Calculated properties

Fr9BiSb2 [#71]; r²SCAN; alloy formation enthalpy from the Fm-3m parent compounds Fr3Bi and Fr3Sb: 0.247 meV/atom